Computed values

Q: What does r²SCAN+rVV10 give for face-centered cubic Au(100) grown on monoclinic SrBi2O4(100)?
A: The minimum interfacial distance is 2.64 Å and the interface dipole Δ is 1.44 eV.

Task: estimate the r²SCAN+rVV10 result for hexagonal PtSb(10-10) grown on rhombohedral LiCoO2(10-14).
Answer: minimum interfacial distance 2.55 Å and interface dipole Δ 0.09 eV